Calculated properties

r²SCAN predicts that NaTa3O8 (space group P2_1/c) has an energy of the cheapest swap of two unlike atoms of 2.38 eV.
HSE06 gives CuCdAlS3 (space group Cm) an energy of the cheapest swap of two unlike atoms of 0.29 eV.
r²SCAN gives Y3CuSb3 (space group P3m1) (elements: metals) (remark: another defect is cheaper) an energy of the cheapest swap of two unlike atoms of 2.86 eV.
r2SCAN+rVV10 predicts that Hg3Te2Se (space group Imm2) has an energy of the cheapest swap of two unlike atoms of 2.17 eV.
r²SCAN predicts that B2 TmCd has an energy of the cheapest swap of two unlike atoms of 1.81 eV.